r2SCAN + SOC predicts that K3Ni2O4 in P21/m, No. 11 has a magnetic anisotropy constant of 0.15 MJ/m³, a magnetic anisotropy energy of 0.14 meV per magnetic atom and a spin magnetisation of 0.08 T. r2SCAN + SOC predicts that NaMnP2O7 in P21, No. 4 has a magnetic anisotropy constant of 0.26 MJ/m³, a magnetic anisotropy energy of 0.22 meV per magnetic atom, a magnetic anisotropy field of 1.9 T, a magnetic hardness parameter of 1.63, a bound on the energy product of 25 kJ/m³ and a spin magnetisation of 0.35 T. r2SCAN + SOC predicts that Pt2FeAl in P4/mmm, No. 123 has a magnetic anisotropy constant of -7.84 MJ/m³ and a magnetic anisotropy energy of -2.8 meV per magnetic atom. r2SCAN + SOC gives Ni8As in I4/mmm, No. 139 a magnetic anisotropy constant of -0.81 MJ/m³, a magnetic anisotropy energy of -0.062 meV per magnetic atom and a spin magnetisation of 0.49 T. r2SCAN + SOC predicts that BiCrO3 in P21/c has a magnetic anisotropy constant of 0.27 MJ/m³ and a magnetic anisotropy energy of 0.10 meV per magnetic atom. r2SCAN + SOC predicts that Rb2Cu2MnS4 in P42/mcm, No. 132 has a magnetic anisotropy constant of 0.25 MJ/m³, a magnetic anisotropy energy of 0.31 meV per magnetic atom and a spin magnetisation of 0.17 T. r2SCAN + SOC gives CsSrFeF6 in Imma, No. 74 a magnetic anisotropy constant of 0.0064 MJ/m³ and a magnetic anisotropy energy of 0.0064 meV per magnetic atom. r2SCAN + SOC predicts that K2ZnMnF6 in Fm-3m, No. 225 has a magnetic anisotropy constant of -0.038 MJ/m³ and a magnetic anisotropy energy of -0.033 meV per magnetic atom.